* PuNa3S4 (space group P2/c): r2SCAN meta-GGA M_tot per f.u. 3.00 μB
* AsVO4 (space group Cmcm): WC (remark: other calculations of this phase find no net moment) M_tot per f.u. 2.00 μB
* Cu23O12 (space group P-1): r2SCAN meta-GGA M_tot per f.u. 0.00 μB
* Ag2Sr4Ba3 (space group C2/m): r2SCAN meta-GGA M_tot per f.u. 0.00 μB
* AlCd2AgO4 (space group I-42m): r2SCANh M_tot per f.u. 0.00 μB
* Rh3Th7 (space group P63mc): DFT-LDA M_tot per f.u. 0.00 μB
* CoRu8 (space group I4/mmm): DFT (PBEsol) M_tot per f.u. 2.91 μB
* Ga2HgMnSr (space group P4/mmm): r2SCAN meta-GGA (remark: another spin order may be lower) M_tot per f.u. 1.56 μB
* Co3CaAs8O16 (space group P2): r2SCAN+U M_tot per f.u. 3.00 μB
* K2Rh2NpSe6 (space group C2/m): r2SCAN+rVV10 M_tot per f.u. 0.00 μB
* RuSrO3 (space group P4/mmm): DFT (PBEsol) M_tot per f.u. 0.00 μB
* RuCuO3 (space group Im-3): r2SCAN+U M_tot per f.u. 1.5 μB
* CdPd15Th4 (space group P4/mmm): r2SCAN meta-GGA M_tot per f.u. 0.00 μB
* KYb(CO3)2 (space group R-3): r2SCAN meta-GGA (remark: the magnetic order is undecided) M_tot per f.u. 1.0 μB
* Si3N4 (space group I-42m): r2SCAN meta-GGA M_tot per f.u. 0.00 μB
* FeTeMoO6 (space group P21212): r2SCAN meta-GGA (remark: not the ground state) M_tot per f.u. 4.00 μB
* CaICl3 (space group Cm): r2SCAN+rVV10 M_tot per f.u. 0.00 μB
* BiCs (space group P212121): DFT (PBE) M_tot per f.u. 0.00 μB
* TaSi2N4 (space group P-6m2): DFT (PBE) M_tot per f.u. 0.00 μB
* Ni3CoIr4Zr4Hf4 (space group P-43m): r2SCAN+rVV10 (remark: another spin order may be lower) M_tot per f.u. 2.04 μB
* Al3AsO6 (space group P21/m): r2SCAN+rVV10 M_tot per f.u. 0.00 μB
* AlSnFe (space group I4mm): MGGAC (remark: other calculations of this phase find no net moment) M_tot per f.u. 1.00 μB
* MnCdRbCl5 (space group C2/c): r2SCAN+U+rVV10 M_tot per f.u. 0.00 μB
* FeSeF (space group P3m1): r2SCAN+rVV10 (remark: another spin order may be lower) M_tot per f.u. 3.62 μB
* Cs2SrMnI6 (space group Fm-3m): HSE06 hybrid DFT (remark: another spin order may be lower) M_tot per f.u. 5.0 μB
* pyrochlore Sc2Mn2O7: r2SCAN meta-GGA M_tot per f.u. 6.00 μB
* Al4CuSc (space group I4/mmm): r2SCAN meta-GGA M_tot per f.u. 0.00 μB
* Sc2Co3Si5 (space group C2/c): r2SCAN meta-GGA (remark: the magnetic order is undecided) M_tot per f.u. 0.00 μB
* HfZr2C (space group R3m): r2SCAN meta-GGA M_tot per f.u. 0.00 μB
* BiPd2Ho5 (space group I4/mcm): r2SCAN meta-GGA (remark: 4f moments left out) M_tot per f.u. 0.00 μB
* AlFeCo2 (space group Fm-3m): TM M_tot per f.u. 5.0 μB
* Al2Pd2Ca (space group P4/nmm): DFT (PBEsol) M_tot per f.u. 0.00 μB